First-principles data

compound & symmetry & functional & remark & total spin moment [μB per formula unit] \\
\hline
GaCoCe & C2/m & DFT (r2SCAN) & - & 0.00 \\
Ga4Co2Mn & P4/mmm & DFT (r2SCAN) & the magnetic order is undecided & 0.00 \\
Cu3TlSe2 & C2/m & hybrid DFT (HSE06) & - & 0.00 \\
Cu2Co & P-3m1 & mBEEF & - & 1.77 \\
strontium bromide iodide & Pnma & r2SCAN+rVV10 & - & 0.00 \\
CuKO & Cmcm & DFT (r2SCAN) & - & 0.00 \\
CdCo2O4 & Fd-3m & DFT (r2SCAN) & - & 0.00 \\
BeB10C4 & C2 & r2SCAN+rVV10 & - & 0.00 \\
Cu5TeS2 & Cmc2_1 & DFT (r2SCAN) & - & 0.00 \\
Mo6AlNiMg3N12 & P312 & DFT (r2SCAN) & the magnetic order is undecided & 1.96 \\
Mn2P3O10 & P-1 & r2SCAN+U & - & 9.0 \\
TlRuHF6 & P1 & DFT (r2SCAN) & - & 0.00 \\